First-principles data

HfZr7N8 in C2/m; PET-OMat-S (machine-learned potential); unit cell volume: 386.5 Å³; number of formula units Z: 2